First-principles data

Task: estimate the DFT (r2SCAN) result for a (103)-oriented surface of AgBS2 (I-42d) (Ag-terminated, with S beneath and, on the other side, S-terminated, with B beneath).
Answer: avg. surface energy γs 0.35 J m-2, offset of the empty surface band minimum below the bulk CBM 0.42 eV and mean surface stress (fxx + fyy)/2 (tension positive) 0.7 N/m

Q: What does hybrid DFT (HSE06) give for BeZnS2 (Pmc21)?
A: The cell parameter a is 3.604 Å, the b-axis lattice constant is 6.318 Å, the c lattice constant is 5.962 Å, the mass per unit volume is 3.389 g cm⁻³ and the mean nearest-neighbour (NN) spacing is 2.167 Å.

Task: estimate the r2SCAN's bands fitted to HSE06's (with spin-orbit coupling) result for Ag2HgGeS4 (I-42m) (temperature: 900, bands: hse06, carriers: holes, doping: 19).
Answer: HSE06 band gap of the underlying bands, including spin–orbit coupling 1.21 eV

Task: estimate the r2SCAN with HSE06 band edges result for a Mg-for-In substitution (Mg_In) in wolframite-type InTaO4 (in the growth environment that most promotes this defect).
Answer: formation energy E_f of the defect with charge +1 for a Fermi level at the top of the valence band 1.76 eV, formation energy E_f of the defect with charge 0 for a Fermi level at the top of the valence band 1.66 eV and formation energy E_f of the defect with charge -1 for a Fermi level at the top of the valence band 2.69 eV

Task: estimate the HSE03 result for a (110)-oriented surface of TaRh2Al (P4/mmm) (4.1-Å-thick slab).
Answer: work function φ 4.44 eV

Task: estimate the DFT (r2SCAN) result for a (001)-oriented surface of Zr2(PO4)2(SeO4) (Cc) (ZrO-terminated, with O beneath and, on the other side, O-terminated, with Zr beneath).
Answer: avg. surface energy γs 0.95 J m-2, height of occupied surface states above the valence-band maximum (VBM) 0.83 eV, offset of the empty surface band minimum below the bulk CBM 0.27 eV and mean surface stress (fxx + fyy)/2 (tension positive) 0.1 N/m

Q: What does DFT (r2SCAN) give for La2Pd2Cu (Immm) (remark: metallic, and in good metals electrons carry most of the heat)?
A: The bulk-to-shear modulus ratio is 4.59, the longitudinal speed of sound is 3.59 km/s, the shear wave velocity is 1.47 km/s, the mean sound speed is 1.67 km/s, the θD is 177 K and the minimum lattice thermal conductivity κ_min is 0.46 W/m-K.

Q: What does DFT (r2SCAN) give for MgZn6Ga (Pmm2)?
A: The EFG Vzz (Mg) is 0.31 ×10²¹ V/m², the Mg quadrupolar asymmetry parameter ηQ is 0.21, the magnitude of the Mg quadrupole coupling constant is 1.49 MHz, the maximum magnesium nuclear quadrupole resonance (NQR) frequency is 0.443 MHz, the EFG Vzz (Ga) is 2.40 ×10²¹ V/m² and the Ga quadrupolar asymmetry parameter ηQ is 0.32.

Q: What does r2SCAN+rVV10 give for a Cu3Au(111) coating on GaN(10−10) (remark: this method failed its lab check)?
A: The interface separation energy is 1.80 J m-2, the Wad (capped at 2γ_metal) is 1.80 J m-2 and the wetting angle θ is 84 °.

Task: estimate the r2SCAN+rVV10 result for Cd2I3Br (Pmm2).
Answer: E_above_hull 48 meV atom⁻¹, cohesive energy 2.16 eV atom⁻¹, mass per unit volume 4.93 g cm⁻³ and heat of formation with spin-orbit effects included -0.735 eV atom⁻¹

Task: estimate the DFT (r2SCAN) result for SrCuAu4Ga2 (R-3m).
Answer: N(EF) with SOC 0.35 per eV per atom

Task: estimate the DFT (r2SCAN) result for VFe4Ir (C2/m).
Answer: average QTAIM charge of V 0.89 e, average QTAIM charge of Fe 0.06 e and average QTAIM charge of Ir -1.15 e

Q: What does rVV10 give for C7H6As2 (P21) (remark: without LO-TO splitting)?
A: The highest optical phonon frequency at Γ is 3102 cm-1.

Task: estimate the DFT-LDA result for ZrSnS2TeSe (Pm) (2 + 2 superlattice).
Answer: density of states within about 0.4 eV of the Fermi energy 0.263 states/eV per atom

Q: What does r2SCAN+rVV10 give for Ba4N2BrCl (R-3m)?
A: The magnitude of the Br quadrupole coupling constant is 38.1 MHz, the maximum bromine nuclear quadrupole resonance (NQR) frequency is 19.0 MHz, the EFG Vzz (Cl) is 1.07 ×10²¹ V/m², the Cl quadrupolar asymmetry parameter ηQ is 0.00, the magnitude of the Cl quadrupole coupling constant is 2.11 MHz and the maximum chlorine nuclear quadrupole resonance (NQR) frequency is 1.06 MHz.

Q: What does r2SCAN+rVV10 give for C6Al2Cl10N2S4 (P-1) (remark: doubtful)?
A: The CBM effective mass is 2.01 m_0.